Calculated properties

CoGaGeO5 (P-1)
functional: r2SCAN+U
volume: 10.0 Å³/atom